According to r²SCAN, Zr8ZnCdGa2 (P422) has a volume of the conventional unit cell of 249.6 Å³, a number of formula units Z of 1 and a volume per atom of 20.80 Å³.
At the SevenNet-0 (machine-learned potential) level, ordered AlP<sub>0.25</sub>As<sub>0.75</sub> (#156) shows a unit cell volume of 182.8 Å³ and a number of atoms in the cell of 8.
According to r²SCAN, Zr3NS4 (R-3m) has a volume of the conventional unit cell (hexagonal axes, Z = 3) of 482.9 Å³ and a volume per atom of 20.12 Å³.
According to r²SCAN, Al<sub>7</sub>Si<sub>4</sub>As<sub>7</sub> (#156) has a cell volume of 401.4 Å³ and a number of atoms in the cell of 18.
According to PW91, ordered Cd<sub>0.5</sub>Hg<sub>0.5</sub>Se (#156) has a conventional cell volume of 118.2 Å³, a number of atoms in the cell of 4 and a volume per atom of 29.55 Å³.
At the r²SCAN level, the titanium chromium boride TiCrB<sub>4</sub> (#71) shows a cell volume V of 98.04 Å³, a number of atoms in the cell of 12 and a volume per atom of 8.170 Å³.
At the MACE-MPA-0 (machine-learned potential) level, the lanthanum indium scandium oxide LaInSc<sub>2</sub>O<sub>6</sub> (#155) shows a unit-cell volume (hexagonal axes, 30 atoms) of 396.7 Å³.
At the r²SCAN level, HfTiRu2 (Fm-3m) shows a unit cell volume of 250.7 Å³ and a number of atoms in the cell of 16.
At the PET-OMat-S+D3(BJ) (machine-learned potential) level, the beryllium mercury zinc telluride Be<sub>3</sub>HgZn<sub>2</sub>Te<sub>6</sub> (#156) shows a unit cell volume of 311.0 Å³ and a number of formula units Z of 1.
At the r2SCAN+rVV10 level, the lithium bismuth oxide LiBiO<sub>2</sub> (#164) shows a cell volume of 110.1 Å³ and a number of formula units Z of 2.
According to GGA-PBEsol, the aluminum vanadium nitride Al<sub>3</sub>V<sub>3</sub>N<sub>8</sub> (#146) has a volume of the unit cell (hexagonal axes) of 477.0 Å³ and a number of formula units Z of 3.
At the GGA-PBEsol level, the gallium indium arsenide GaInAs<sub>2</sub> (#123) shows a unit cell volume of 83.06 Å³ and a number of formula units Z of 1.
At the MACE-MPA-0 (machine-learned potential) level, CaTiO<sub>2</sub>S (#123) shows a cell volume of 74.15 Å³ and a number of formula units Z of 1.
At the GGA-PBEsol level, thortveitite-type YDS shows a cell volume of 284.3 Å³ and a number of atoms in the cell of 22.
At the r2SCAN+rVV10 level, Mg5As3H (P-43m) shows a unit cell volume of 189.9 Å³ and a number of formula units Z of 1.
According to HSE06+D3, Kr (Fm-3m) has a unit-cell volume of 218.2 Å³ and a number of atoms in the cell of 4.